DFT results

Ti3CSe3 (#11) | r²SCAN | field gradient Vzz (C): -0.43 ×10²¹ V/m² | field gradient's asymmetry (C): 0.29
C12H24N2O2 (#14) | r²SCAN+rVV10 | field gradient Vzz (O): 15.5 ×10²¹ V/m² | field gradient's asymmetry (O): 0.91 | quadrupole coupling size (O): 9.57 MHz | highest NQR line (O): 2.57 MHz | field gradient Vzz (N): -8.75 ×10²¹ V/m² | field gradient's asymmetry (N): 0.28
V6Mn2Al (C2/m) | r²SCAN | field gradient Vzz (Mn): -2.85 ×10²¹ V/m² | field gradient's asymmetry (Mn): 0.66 | quadrupole coupling size (Mn): 22.7 MHz | highest NQR line (Mn): 6.36 MHz | field gradient Vzz (Al): 1.20 ×10²¹ V/m² | field gradient's asymmetry (Al): 0.83
CaSnAs (P4/nmm) | r²SCAN+rVV10 | field gradient Vzz (Ca): 3.72 ×10²¹ V/m² | field gradient's asymmetry (Ca): 0.00 | quadrupole coupling size (Ca): 3.67 MHz | highest NQR line (Ca): 0.786 MHz | field gradient Vzz (Sn): -13.1 ×10²¹ V/m² | field gradient's asymmetry (Sn): 0.00
CaIn4Bi2 (P21/c) | r²SCAN+rVV10 | field gradient Vzz (Ca): 1.72 ×10²¹ V/m² | field gradient's asymmetry (Ca): 0.95 | quadrupole coupling size (Ca): 1.70 MHz | highest NQR line (Ca): 0.328 MHz | field gradient Vzz (Bi): -51.0 ×10²¹ V/m² | field gradient's asymmetry (Bi): 0.50
ScCo2Ga3 (Cmcm) | r²SCAN | field gradient Vzz (Sc): -3.31 ×10²¹ V/m² | field gradient's asymmetry (Sc): 0.89 | quadrupole coupling size (Sc): 17.6 MHz | highest NQR line (Sc): 3.45 MHz | field gradient Vzz (Co): 2.31 ×10²¹ V/m² | field gradient's asymmetry (Co): 0.47
CaMg3Zn8 (#156) | r²SCAN | field gradient Vzz (Ca): -0.19 ×10²¹ V/m² | field gradient's asymmetry (Ca): 0.00 | quadrupole coupling size (Ca): 0.192 MHz | highest NQR line (Ca): 0.041 MHz
Ag2InSn (#123) | r²SCAN | field gradient Vzz (Ag): 0.67 ×10²¹ V/m² | field gradient's asymmetry (Ag): 0.11 | field gradient Vzz (In): -0.19 ×10²¹ V/m² | field gradient's asymmetry (In): 0.00 | quadrupole coupling size (In): 3.59 MHz | highest NQR line (In): 0.599 MHz
Sc3S2 (R-3c) | r²SCAN | field gradient Vzz (Sc): -2.01 ×10²¹ V/m² | field gradient's asymmetry (Sc): 0.99 | quadrupole coupling size (Sc): 10.7 MHz | highest NQR line (Sc): 2.06 MHz | field gradient Vzz (S): -1.16 ×10²¹ V/m² | field gradient's asymmetry (S): 0.00
Ti2CoNiPt2Al2 (P-4m2) | r²SCAN | field gradient Vzz (Ti): 0.37 ×10²¹ V/m² | quadrupole coupling size (Ti): 2.21 MHz | highest NQR line (Ti): 0.474 MHz
RbZnInAs2 (#12) | r²SCAN+rVV10 | field gradient Vzz (Rb): -3.22 ×10²¹ V/m² | field gradient's asymmetry (Rb): 0.90 | quadrupole coupling size (Rb): 10.4 MHz | highest NQR line (Rb): 5.85 MHz | field gradient Vzz (Zn): 4.00 ×10²¹ V/m² | field gradient's asymmetry (Zn): 0.54
Rb2CdZn2S4 (#12) | r²SCAN+rVV10 | field gradient Vzz (Rb): -2.70 ×10²¹ V/m² | field gradient's asymmetry (Rb): 0.85 | quadrupole coupling size (Rb): 8.70 MHz | highest NQR line (Rb): 4.84 MHz | field gradient Vzz (Cd): 18.5 ×10²¹ V/m² | field gradient's asymmetry (Cd): 0.09
Rb2PaUO6 (P4/mmm) | r²SCAN | field gradient Vzz (Rb): 0.02 ×10²¹ V/m² | field gradient's asymmetry (Rb): 0.00 | quadrupole coupling size (Rb): 0.066 MHz | highest NQR line (Rb): 0.033 MHz
nickel ditelluride (#205) | r²SCAN | field gradient Vzz (Ni): -1.31 ×10²¹ V/m² | field gradient's asymmetry (Ni): 0.52 | quadrupole coupling size (Ni): 5.12 MHz | highest NQR line (Ni): 2.67 MHz | field gradient Vzz (Te): 34.9 ×10²¹ V/m² | field gradient's asymmetry (Te): 0.05
CsMo(SO4)2 (#147) | r²SCAN+U | field gradient Vzz (Cs): 5.86 ×10²¹ V/m² | field gradient's asymmetry (Cs): 0.00 | quadrupole coupling size (Cs): 0.486 MHz | highest NQR line (Cs): 0.104 MHz | field gradient Vzz (Mo): -1.81 ×10²¹ V/m² | field gradient's asymmetry (Mo): 0.00
olivine-type LiInSiO4 | r²SCAN | field gradient Vzz (Li): -0.065 ×10²¹ V/m² | field gradient's asymmetry (Li): 0.56 | quadrupole coupling size (Li): 0.063 MHz | highest NQR line (Li): 0.033 MHz | field gradient Vzz (In): 7.67 ×10²¹ V/m² | field gradient's asymmetry (In): 0.56
LaRhHg (#63) | r²SCAN | field gradient Vzz (La): -3.65 ×10²¹ V/m² | quadrupole coupling size (La): 18.2 MHz | field gradient Vzz (Rh): -11.3 ×10²¹ V/m² | field gradient's asymmetry (Rh): 0.79
HfMoGa2 (#62) | r²SCAN | field gradient Vzz (Hf): 17.6 ×10²¹ V/m² | field gradient's asymmetry (Hf): 0.77 | quadrupole coupling size (Hf): 1432 MHz | highest NQR line (Hf): 287 MHz | field gradient Vzz (Mo): -6.36 ×10²¹ V/m² | field gradient's asymmetry (Mo): 0.62
Sr3RhGe3 (Cmcm) | r²SCAN | field gradient Vzz (Rh): -3.67 ×10²¹ V/m² | field gradient's asymmetry (Rh): 0.95
ordered K0.5Na0.5MgSb (#99) | r²SCAN+rVV10 | field gradient Vzz (K): 0.109 ×10²¹ V/m² | field gradient's asymmetry (K): 0.00 | quadrupole coupling size (K): 0.159 MHz | highest NQR line (K): 0.080 MHz | field gradient Vzz (Na): 0.064 ×10²¹ V/m² | field gradient's asymmetry (Na): 0.00
Ba3H5Cl (#63) | r²SCAN | field gradient Vzz (Cl): -0.37 ×10²¹ V/m² | field gradient's asymmetry (Cl): 0.96 | quadrupole coupling size (Cl): 0.732 MHz | highest NQR line (Cl): 0.419 MHz
FeNbS5 (#11) | r²SCAN+rVV10 | field gradient Vzz (Fe): -1.89 ×10²¹ V/m² | field gradient's asymmetry (Fe): 0.87 | field gradient Vzz (Nb): 3.14 ×10²¹ V/m² | field gradient's asymmetry (Nb): 0.59 | quadrupole coupling size (Nb): 24.3 MHz | highest NQR line (Nb): 3.93 MHz
Pt2MnAl (#123) | r²SCAN | field gradient Vzz (Mn): -3.22 ×10²¹ V/m² | field gradient's asymmetry (Mn): 0.00 | quadrupole coupling size (Mn): 25.7 MHz | highest NQR line (Mn): 7.72 MHz | field gradient Vzz (Al): 0.01 ×10²¹ V/m²
BaCdSbH (#129) | r²SCAN+rVV10 | field gradient Vzz (Sb): 3.22 ×10²¹ V/m² | field gradient's asymmetry (Sb): 0.00 | quadrupole coupling size (Sb): 42.3 MHz | highest NQR line (Sb): 12.7 MHz | field gradient Vzz (H): -0.08 ×10²¹ V/m² | field gradient's asymmetry (H): 0.00